Calculated properties

DFT (PBEsol) run on Rb₂AgRuF₆ (space group Fm-3m, #225) finished: unit cell volume = 656.5 Å³, number of formula units Z = 4, volume per atom = 16.41 Å³
DFT (PBEsol) run on SrTlAlTeSe3 (space group Aem2) finished: unit cell volume (Z = 4) = 842.3 Å³, volume per atom = 30.08 Å³
DFT (PBEsol) run on Y3Zn2Ga (space group C2/m) finished: unit cell volume = 262.8 Å³, number of atoms in the cell = 12
rev-vdW-DF2 run on Ta₆Te₃S (space group Amm2, #38) finished: unit cell volume = 433.6 Å³, number of formula units Z = 2
rVV10 run on SiP (silicon phosphide) (space group R-3m, #166) finished: unit cell volume (hexagonal axes, 12 atoms) = 251.5 Å³, volume per atom = 20.96 Å³
SCAN+rVV10 run on Pb2MgSe3 (space group Immm) finished: unit cell volume = 313.9 Å³, number of formula units Z = 2
DFT-LDA run on wurtzite SiGe (space group P63mc) finished: unit cell volume = 82.28 Å³, number of formula units Z = 2
EAM (force field) run on Cr3Si-type Ta₃Pt finished: unit cell volume = 145.0 Å³, number of formula units Z = 2
hybrid DFT (HSE06) run on BaYNO (space group P4/mmm, #123) finished: unit cell volume (4 atoms) = 71.72 Å³, volume per atom = 17.93 Å³
DFT (PBEsol) run on Ga3AlBAs5 (space group R3m) finished: unit cell volume (hexagonal axes) = 626.5 Å³, number of atoms in the cell = 30
DFT (r2SCAN) run on GaZn₅ (space group P-3m1, #164) finished: unit cell volume (6 atoms) = 89.30 Å³
PET-OMat-S (machine-learned potential) run on ZnAl2Se4 (space group P-42m) finished: unit cell volume = 172.0 Å³, number of atoms in the cell = 7